{"compound": "TaO(PO₄)", "space_group": "P4/n, tetragonal", "method": "r²SCAN", "square root of the per-axis mean-square displacement (MSD) of Ta at 0 K [Å]": 0.026, "square root of the per-axis mean-square displacement (MSD) of P at 0 K [Å]": 0.037, "square root of the per-axis mean-square displacement (MSD) of O at 0 K [Å]": 0.057}
{"compound": "ZnBe2Se3", "space_group": "Cc", "system": "Si on Zn's site", "method": "the study of a defect in HSE06 (with r²SCAN's lattice and size correction)", "donor level below the CBM (HSE06) [eV]": 1.56, "defect acceptor charge transition level (CTL) relative to EV from the HSE06 hybrid functional [eV]": 3.07, "deepest defect level from the nearest band edge (HSE06) [eV]": 1.76}